Calculations on Ca₃Ni₂Zn₃ (space group Pnma) with r²SCAN yield a ħω_p of 2.21 eV, an rms band velocity at the Fermi level of 2.87 ×10⁵ m/s, a ρ0λ product of 31.4 ×10⁻¹⁶ Ω m², a smallest principal plasma frequency of 1.88 eV, a largest principal value of ωp of 2.48 eV and a ρλ product along the best axis of 26.9 ×10⁻¹⁶ Ω m². Calculations on Ni₂ScZn₃ (space group P6/mmm) with r²SCAN yield a ħω_p of 5.67 eV, an rms band velocity at the Fermi level of 5.49 ×10⁵ m/s, a ρ0λ product of 8.96 ×10⁻¹⁶ Ω m², a smallest principal plasma frequency of 5.03 eV, a largest principal value of ωp of 6.76 eV and a ρλ product along the best axis of 6.84 ×10⁻¹⁶ Ω m². With r²SCAN, we obtain for NaLi3Pa2S6 (space group C2/m) a ħω_p of 0.32 eV, an rms band velocity at the Fermi level of 0.84 ×10⁵ m/s, a ρ0λ product of 515 ×10⁻¹⁶ Ω m², a smallest principal plasma frequency of 0.10 eV, a largest principal value of ωp of 0.50 eV and a ρλ product along the best axis of 231 ×10⁻¹⁶ Ω m². Calculations on AuCl₆Fr₂Tl (space group Fm-3m) with r2SCAN+rVV10 yield a ħω_p of 1.86 eV, an rms band velocity at the Fermi level of 3.57 ×10⁵ m/s and a ρ0λ product of 57.8 ×10⁻¹⁶ Ω m². Calculations on Al₄LaPd (space group Cmcm) with r²SCAN yield a ħω_p of 4.13 eV, an rms band velocity at the Fermi level of 6.01 ×10⁵ m/s, a ρ0λ product of 18.7 ×10⁻¹⁶ Ω m², a smallest principal plasma frequency of 3.14 eV, a largest principal value of ωp of 4.88 eV and a ρλ product along the best axis of 13.5 ×10⁻¹⁶ Ω m². With r²SCAN, we obtain for ClH₃Pu₂ (space group P-3m1) a ħω_p of 0.57 eV, an rms band velocity at the Fermi level of 0.54 ×10⁵ m/s, a ρ0λ product of 102 ×10⁻¹⁶ Ω m², a smallest principal plasma frequency of 0.05 eV, a largest principal value of ωp of 0.69 eV and a ρλ product along the best axis of 68.8 ×10⁻¹⁶ Ω m². With r²SCAN, we obtain for Co₂In₅Sc₄ (space group P2/m) a ħω_p of 3.65 eV, an rms band velocity at the Fermi level of 5.09 ×10⁵ m/s, a ρ0λ product of 20.9 ×10⁻¹⁶ Ω m², a smallest principal plasma frequency of 2.64 eV, a largest principal value of ωp of 4.93 eV and a ρλ product along the best axis of 12.4 ×10⁻¹⁶ Ω m². Calculations on antiperovskite Er₃InN with r²SCAN yield a ħω_p of 3.33 eV, an rms band velocity at the Fermi level of 4.99 ×10⁵ m/s and a ρ0λ product of 22.2 ×10⁻¹⁶ Ω m². With r²SCAN, we obtain for Zr3Rh (space group I-42m) a ħω_p of 1.88 eV, an rms band velocity at the Fermi level of 1.59 ×10⁵ m/s, a ρ0λ product of 24.1 ×10⁻¹⁶ Ω m², a smallest principal plasma frequency of 1.78 eV, a largest principal value of ωp of 2.06 eV and a ρλ product along the best axis of 19.7 ×10⁻¹⁶ Ω m². With r²SCAN, we obtain for B₄Co₅Y₂ (space group Fmmm) a ħω_p of 2.56 eV, an rms band velocity at the Fermi level of 3.17 ×10⁵ m/s, a ρ0λ product of 25.4 ×10⁻¹⁶ Ω m², a smallest principal plasma frequency of 2.19 eV, a largest principal value of ωp of 3.09 eV and a ρλ product along the best axis of 19.7 ×10⁻¹⁶ Ω m². With r²SCAN, we obtain for FeCoRhGa (space group F-43m) a ħω_p of 5.42 eV, an rms band velocity at the Fermi level of 8.66 ×10⁵ m/s, a ρ0λ product of 15.0 ×10⁻¹⁶ Ω m² and a current spin polarisation P of 100 %. With r²SCAN, we obtain for LaPd₈ (space group I4/mmm) a ħω_p of 4.04 eV, an rms band velocity at the Fermi level of 3.21 ×10⁵ m/s, a ρ0λ product of 12.0 ×10⁻¹⁶ Ω m², a smallest principal plasma frequency of 3.95 eV, a largest principal value of ωp of 4.22 eV and a ρλ product along the best axis of 10.2 ×10⁻¹⁶ Ω m². Calculations on Ca2Cu2Zn (space group Immm) with r²SCAN yield a ħω_p of 5.02 eV, an rms band velocity at the Fermi level of 6.00 ×10⁵ m/s, a ρ0λ product of 12.7 ×10⁻¹⁶ Ω m², a smallest principal plasma frequency of 3.65 eV, a largest principal value of ωp of 6.18 eV and a ρλ product along the best axis of 8.72 ×10⁻¹⁶ Ω m². With r²SCAN, we obtain for BiPd₂SnSr (space group P4/nmm) a ħω_p of 4.84 eV, an rms band velocity at the Fermi level of 6.69 ×10⁵ m/s, a ρ0λ product of 14.5 ×10⁻¹⁶ Ω m², a smallest principal plasma frequency of 3.93 eV, a largest principal value of ωp of 5.24 eV and a ρλ product along the best axis of 12.6 ×10⁻¹⁶ Ω m². With r²SCAN, we obtain for Co₄Ga₁₁Mg (space group P2/m) a ħω_p of 2.23 eV, an rms band velocity at the Fermi level of 3.13 ×10⁵ m/s, a ρ0λ product of 32.8 ×10⁻¹⁶ Ω m², a smallest principal plasma frequency of 1.41 eV, a largest principal value of ωp of 3.16 eV and a ρλ product along the best axis of 17.2 ×10⁻¹⁶ Ω m². Calculations on CoIr₆Pt (space group C2/m) with r²SCAN yield a ħω_p of 5.32 eV, an rms band velocity at the Fermi level of 4.02 ×10⁵ m/s, a ρ0λ product of 7.87 ×10⁻¹⁶ Ω m², a smallest principal plasma frequency of 5.00 eV, a largest principal value of ωp of 5.59 eV and a ρλ product along the best axis of 7.21 ×10⁻¹⁶ Ω m².